formula & symmetry & functional & remark & result \\
\hline
Ti2V2Ni & I4/mmm & r2SCAN & - & total spin moment 0.00 μB/formula unit \\
SrCd2Br6 & R-3, rhombohedral & rev-vdW-DF2 & - & net magnetic moment 0.00 μB/formula unit \\
SnTa2MoSe3S3 & P3m1, trigonal & r2SCAN & - & total spin moment per formula unit 0.00 μB \\
TmBi2O4I & P4/mmm, tetragonal & r2SCAN & other calculations of this phase find no net moment & total spin moment 2.0 μB per formula unit \\